orthorhombic SnO (tin(II) oxide) in P212121 / PBEsol / unit cell volume (Z = 8): 305.1 Å³
cubic In3AlN4 (indium aluminum nitride) in P-43m / PET-OMat-S+D3(BJ) (machine-learned potential) / unit cell volume: 113.8 Å³ / number of formula units Z: 1 / volume per atom: 14.23 Å³
trigonal MgCo2O3 (magnesium cobalt oxide) in P-3m1 / r2SCAN+U / volume of the conventional unit cell (6 atoms): 57.30 Å³
tetragonal GeSb2Se2Te2 in I-4m2 / r²SCAN / volume of the unit cell (Z = 2): 398.5 Å³
trigonal InGaAlP3 (indium gallium aluminum phosphide) in P3m1 / PBEsol / cell volume (6 atoms): 131.3 Å³ / volume per atom: 21.88 Å³
trigonal GaBNP in P3m1 / PBE+SOC / unit-cell volume (4 atoms): 48.08 Å³
monoclinic Cd2Sn2PSb3 in C2 / SOGGA / unit-cell volume (16 atoms): 500.7 Å³
orthorhombic Ti-Hf compound Ti3Hf in Amm2 / PET-OMat-S (machine-learned potential) / conventional cell volume (8 atoms): 149.7 Å³
orthorhombic Rh3SbTe5 in Pnma / r2SCAN+rVV10 / conventional cell volume: 844.9 Å³ / number of formula units Z: 4 / volume per atom: 23.47 Å³
trigonal Sc2InGaO6 (scandium indium gallium oxide) in P-3m1 / MACE-MPA-0+D3(BJ) (machine-learned potential) / conventional cell volume: 123.6 Å³ / number of formula units Z: 1
cubic Ta-Nb compound Ta3Nb5 in Im-3m / r2SCAN+SOC / unit-cell volume: 288.7 Å³ / number of formula units Z: 2
TaTiO4 in Cmmm / PBE / cell volume (12 atoms): 137.5 Å³ / volume per atom: 11.46 Å³
trigonal Ag2SnH6 (silver tin hydride) in P-3m1 / OFR2 / unit cell volume: 118.0 Å³ / number of atoms in the cell: 9
1T-silicon ditelluride in P-3m1 / r2SCAN+D3(BJ) / unit cell volume: 83.30 Å³ / number of atoms in the cell: 3
trigonal MgZn4CoO6 (magnesium zinc cobalt oxide) in P3m1 / MACE-MPA-0 (machine-learned potential) (remark: not the ground state) / unit cell volume (12 atoms): 148.0 Å³ / volume per atom: 12.34 Å³
tetragonal Sr3SnTi2O9 (strontium tin titanium oxide) in P4/mmm / MACE-MPA-0 (machine-learned potential) / cell volume V: 191.8 Å³ / number of atoms in the cell: 15
Mo2Al in P-3m1 / PBEsol / volume of the conventional unit cell (Z = 1): 45.19 Å³ / volume per atom: 15.06 Å³
FePd3 in I4/mmm / r²SCAN / unit-cell volume (8 atoms): 115.1 Å³
YCl in R-3m / LDA / unit cell volume (hexagonal axes, 12 atoms): 305.5 Å³
hexagonal Gd-Co compound GdCo5 in P6/mmm / MACE-MPA-0 (machine-learned potential) (remark: not the ground state) / cell volume (Z = 1): 83.44 Å³
tetragonal LaUAs2 (lanthanum uranium arsenide) in P4/mmm / SevenNet-0 (machine-learned potential) / unit cell volume (4 atoms): 107.6 Å³ / volume per atom: 26.90 Å³
orthorhombic CaPb2Te3 (calcium lead telluride) in Immm / SevenNet-0 (machine-learned potential) / cell volume V: 417.1 Å³ / number of formula units Z: 2 / volume per atom: 34.76 Å³
hexagonal ZrZnSi (zirconium zinc silicide) in P-62m / PBEsol / unit-cell volume (Z = 3): 145.1 Å³
tetragonal YCo2Ge2 (yttrium cobalt germanide) in I4/mmm / r²SCAN / unit-cell volume (10 atoms): 157.9 Å³